Calculated properties

Al-site Fe (FeAl) in La₃AlO₆ (space group Cmc2₁) (at the chemical potential limit most favorable to the defect) was studied in r2SCAN with HSE06 band edges (remark: further charges may be stable; Its formation energy is below zero at every Fermi level, so either the crystal takes up this defect in bulk, or a competing phase that would limit it isn't listed), where its formation energy at the VBM for charge state -1 equals 3.83 eV and its formation energy at the VBM for charge state -2 equals 8.52 eV.

Within r2SCAN with HSE06 band edges, Sn-site Al (AlSn) in Li₂ZnSnSe₄ (space group Pc) (at the chemical potential limit most favorable to the defect) is found to have a formation energy at the VBM for charge state +1 of 0.72 eV, a formation energy at the VBM for charge state 0 of 0.96 eV and a formation energy at the VBM for charge state -1 of 1.56 eV.